According to r²SCAN+rVV10, intermetallic Cu9Sn2Rh in #71 has an E_form of 0.0 eV/atom.

At the r²SCAN level, alpha-LiMgP shows a density of 1.92 g/cc, a formation energy with respect to competing phases of 370 meV atom⁻¹ and a cohesive energy (E_coh) of 2.76 eV/atom.

According to r²SCAN, lithium strontium phosphide (LiSrP) in #194 (at a temperature of 300 K) has a cutoff frequency for 50% of the phonon heat transport of 64 1/cm and a cutoff frequency for 90% of the phonon heat transport of 181 1/cm.

At the r²SCAN level, intermetallic MgAg8Sn2 in #12 shows a magnesium electric field gradient (V_zz) of -0.21 ×10²¹ V/m², a Mg quadrupolar asymmetry parameter η_Q of 0.74, a magnitude of C_Q(Mg) of 1.03 MHz, a highest zero-field quadrupole resonance frequency of the Mg nuclei of 0.284 MHz, a tin electric field gradient (V_zz) of 3.25 ×10²¹ V/m² and a Sn quadrupolar asymmetry parameter η_Q of 0.82.